Calculated properties

Calculations on MgMn4Ge3 [Cmcm, #63] with r2SCAN meta-GGA yield a density of 6.36 g/cm³, a decomposition energy ΔE_d (compound minus competing phases) of 58 meV atom⁻¹, a cohesion energy of 3.45 eV atom⁻¹ and a DOS at the Fermi level of 0.41 per eV per atom.
With r²SCAN+rVV10, we obtain for TiTa2Se4S2 [P3m1] a density of 6.62 g/cm³.
With r²SCAN+rVV10, we obtain for GeSeS [I212121] a density of 4.04 g/cm³, a decomposition energy ΔE_d (compound minus competing phases) of 4 meV atom⁻¹ and a cohesion energy of 3.63 eV atom⁻¹. In experiments on GeSeS (α), the density is 4 g/cm³.
With r2SCAN meta-GGA, we obtain for MnThN3 [Pm-3m] a density of 9.83 g/cm³, a decomposition energy ΔE_d (compound minus competing phases) of 249 meV atom⁻¹, a cohesion energy of 5.63 eV atom⁻¹ and a DOS at the Fermi level of 0.69 per eV per atom.
With r²SCAN+rVV10, we obtain for glassy Sb0.57Te0.28Se0.15 (remark: a learned potential made the glass) a density of 5.86 g/cm³.
Calculations on MoS2-type rhenium dinitride with r2SCAN meta-GGA yield a density of 10.21 g/cm³, a decomposition energy ΔE_d (compound minus competing phases) of 517 meV atom⁻¹, a cohesion energy of 5.24 eV atom⁻¹ and a DOS at the Fermi level of 0.56 per eV per atom.
With r²SCAN+rVV10, we obtain for LiReO2F4 [P-421m] a density of 5.29 g/cm³.
Calculations on Pb3TiO4 [Pm, #6] with r²SCAN+U+rVV10 yield a density of 8.78 g/cm³, a decomposition energy ΔE_d (compound minus competing phases) of 56 meV atom⁻¹ and a DOS at the Fermi level of 0.08 per eV per atom.
With HSE06 hybrid DFT, we obtain for Pb4Cd2Se3S3 [Pmmm, #47] ((1+1) SL) a density of 7.402 g/cm³, a mean nearest-neighbour (NN) spacing of 2.861 Å, a unit cell dimension a of 4.141 Å, a b-axis lattice constant of 5.996 Å, a length of lattice vector c of 12.53 Å and an avg. distance from S to its 6 NNs of 2.964 Å.
With r2SCAN meta-GGA, we obtain for GaZr2O4(AsO4) [I-4, #82] a density of 5.96 g/cm³, a decomposition energy ΔE_d (compound minus competing phases) of 3 meV atom⁻¹ and a cohesion energy of 6.02 eV atom⁻¹.
Calculations on Cu3InO6 [C2/m, #12] with r2SCAN meta-GGA yield a density of 5.83 g/cm³, a decomposition energy ΔE_d (compound minus competing phases) of 46 meV atom⁻¹, a cohesion energy of 4.00 eV atom⁻¹ and a DOS at the Fermi level of 0.21 per eV per atom.
Calculations on La3Ni2Ag2Si4 [Immm, #71] with r2SCAN meta-GGA yield a density of 6.46 g/cm³.
Calculations on C11H20As2O3 [P1] with rVV10 yield a density of 1.638 g/cm³, a mean nearest-neighbour (NN) spacing of 1.168 Å, a unit cell dimension a of 5.900 Å, a b-axis lattice constant of 7.980 Å and a length of lattice vector c of 7.986 Å.
Calculations on Ho2Cu4As5 [I4/mmm] with r²SCAN+rVV10 yield a density of 8.36 g/cm³, a decomposition energy ΔE_d (compound minus competing phases) of 17 meV atom⁻¹ and a DOS at the Fermi level of 0.26 per eV per atom.
With r2SCAN meta-GGA, we obtain for MgAl28O42 [P3] a density of 3.86 g/cm³, a decomposition energy ΔE_d (compound minus competing phases) of 38 meV atom⁻¹ and a cohesion energy of 6.35 eV atom⁻¹.
Calculations on amorphous Zn31Sn28In24Si17 oxide with r²SCAN+rVV10 (remark: a learned potential made the glass) yield a density of 5.653 g/cm³, a modulus of elasticity in tension of 105.998 GPa, a mean cation coordination number of 4.991, an average nearest-neighbor bond length of 2.011 Å and a formation energy per atom of -1.956 eV atom⁻¹.
Calculations on C10H6O6 [C2/c] (at 1 GPa) with r²SCAN+D3(BJ) yield a density of 1.816 g/cm³, a mean nearest-neighbour (NN) spacing of 1.172 Å and a longest H–neighbour distance in the first coordination sphere of 1.076 Å.
Calculations on glassy Zr0.61Ta0.39O2.2 with r²SCAN+rVV10 (remark: a learned potential made the glass) yield a density of 6.563 g/cm³, a modulus of elasticity in tension of 120.475 GPa, a mean cation coordination number of 6.328, an average nearest-neighbor bond length of 2.083 Å and a formation energy per atom of -3.394 eV atom⁻¹.
With r2SCAN meta-GGA, we obtain for Sr6RhZn [Amm2, #38] a density of 3.25 g/cm³.
With r2SCAN meta-GGA, we obtain for Pt3Bi2Se2 [C2/m, #12] a density of 11.93 g/cm³, a decomposition energy ΔE_d (compound minus competing phases) of 26 meV atom⁻¹, a cohesion energy of 4.14 eV atom⁻¹ and a DOS at the Fermi level of 0.27 per eV per atom.
With HSE06 hybrid DFT, we obtain for Zn4SnTe4Se [Cm, #8] a density of 5.338 g/cm³, a mean nearest-neighbour (NN) spacing of 2.619 Å, a unit cell dimension a of 22.74 Å, a b-axis lattice constant of 4.281 Å, a length of lattice vector c of 6.293 Å and a β (conventional cell) of 100.0 deg.
Calculations on C12H21NO3S [P21, #4] with r²SCAN+rVV10 yield a density of 1.32 g/cm³.
With HSE06 hybrid DFT, we obtain for SmBiO4 [I41/a, #88] a density of 8.49 g/cm³ and a decomposition energy ΔE_d (compound minus competing phases) of 14 meV atom⁻¹.
With r2SCAN meta-GGA, we obtain for TiNiCuIn [F-43m, #216] a density of 8.231 g/cm³, a mean nearest-neighbour (NN) spacing of 2.653 Å, a unit cell dimension a of 6.126 Å and an average Ti-site bond length (8 nearest neighbors) of 2.653 Å.